Formula  Symmetry  Functional  Result
Ag3Pt  Pm-3m, #221  PBEsol  conventional cell volume 64.41 Å³; number of atoms in the cell 4
CaBaP2Te3Se3  P1, #1  PET-MAD-S 1.6+D3(BJ) (machine-learned potential)  cell volume V 301.3 Å³; number of formula units Z 1
CaC2-type lutetium dicarbide  I4/mmm, #139  r²SCAN  cell volume 76.74 Å³; number of atoms in the cell 6
AgAsSe2  R-3m, #166  PBEsol+D3(BJ)  unit-cell volume (hexagonal axes, Z = 3) 237.2 Å³
ZrSiPo  P4/nmm  r²SCAN  unit cell volume 148.8 Å³; number of atoms in the cell 6; volume per atom 24.80 Å³
GeCSi10  Cm  GFN1-xTB (tight binding)  volume of the unit cell 485.6 Å³; number of atoms in the cell 24
CaAg4Al4  I4/m  r²SCAN  unit cell volume 371.5 Å³; number of formula units Z 2
Y2ZrS5  Pnma, #62  r²SCAN  volume of the unit cell 653.4 Å³; number of atoms in the cell 32
tetragonal PbTiO3  P4mm  PBEsol  cell volume V 62.91 Å³; number of formula units Z 1
TiCrP  P-62m, #189  PET-OMat-S (machine-learned potential)  conventional cell volume 114.8 Å³; number of atoms in the cell 9; volume per atom 12.76 Å³
RbMgTeI  P3m1, #156  LDA  conventional cell volume (4 atoms) 149.7 Å³
ZrHfMo  P3m1, #156  r²SCAN  conventional cell volume 59.05 Å³; number of formula units Z 1
A15 Nb3Sn  Pm-3n  PBE  conventional cell volume (8 atoms) 150.6 Å³; volume per atom 18.82 Å³
SrCaSn  Pnma  HSE06  cell volume 423.1 Å³; number of formula units Z 4
InSbP2O8  C2/m, #12  PBEsol  unit cell volume (24 atoms) 354.8 Å³; volume per atom 14.78 Å³
Cr3FeCo8  Cm, #8  MEAM (force field)  unit cell volume 269.1 Å³; number of atoms in the cell 24; volume per atom 11.21 Å³
LiBiTe2  R-3m  PBE  cell volume V (hexagonal axes, Z = 3) 360.0 Å³; volume per atom 30.00 Å³
PtNiAl2  I4/mmm, #139  PBEsol  cell volume V (Z = 4) 210.7 Å³
PdGe  P213  PBE  volume of the unit cell (Z = 4) 129.4 Å³
B2Sc3N4P  I-4m2  PBEsol  unit-cell volume 236.0 Å³; number of formula units Z 2; volume per atom 11.80 Å³
copper(II) chloride  P4/mmm, #123  GFN1-xTB (tight binding)  conventional cell volume 70.51 Å³; number of atoms in the cell 3
Sc4PtCo2Ga  R-3m, #166  HSE06  volume of the conventional unit cell (hexagonal axes, 24 atoms) 419.9 Å³; volume per atom 17.50 Å³
ZrTi2NbB8  Cmmm, #65  PBE  cell volume V 220.7 Å³; number of formula units Z 2; volume per atom 9.194 Å³
Mn3GeN  I4/mcm, #140  r²SCAN  cell volume V 250.8 Å³; number of formula units Z 4